Simulation summary

According to r2SCAN, Sr2ScNbO6 (C2/m) has a hull distance of 0.0 meV atom⁻¹, a cohesive energy of the solid of 6.53 eV per atom and a density of 5.18 g/cc. According to r²SCAN + SOC, NaTlBeF4 (P2_1/m) has a VB spin splitting of 0.00 meV, a valence-band linear Rashba/Dresselhaus spin-splitting coefficient of 0.00 eV Å, a conduction band spin-splitting energy of 0.00 meV and a linear spin-splitting coefficient of the conduction band of 0.00 eV Å. According to GW (G0W0@r²SCAN), FeInGaF6 (C2) has a calculated energy gap of 4.4 eV. According to r2SCAN, Mo/GaP (110) has an interfacial energy σ of 1.17 J m-2.